Calculated properties

| Crystal | Space group | Theory | Volume of the conventional unit cell (8 atoms) [Å³] |
|---|---|---|---|
| Np2PuScP4 | P2/m | r2SCAN meta-GGA | 180.6 |